Sn2AgLa2 in #127 by r2SCAN meta-GGA -> free-carrier plasma energy without interband screening 3.07 eV, smallest principal value of unscreened ħω_p 2.66 eV, energy of the lowest plasmon mode 11.95 eV, solar absorptivity of the opaque material 51 %, T_vis of a 10 nm film 28 %, bandwidth of hyperbolic dispersion 0.00 eV